First-principles data

Zn3SSe2 in P3m1 by PBEsol => unit cell volume 127.7 Å³, number of atoms in the cell 6
Pd2K3O4 in Cmcm by r²SCAN => unit-cell volume (36 atoms) 635.4 Å³
Ru3Ir5 in P4/mmm by r²SCAN => cell volume V (Z = 1) 111.5 Å³, volume per atom 13.93 Å³
CdO in P4/nmm by r2SCAN+rVV10 => unit-cell volume 53.08 Å³, number of formula units Z 2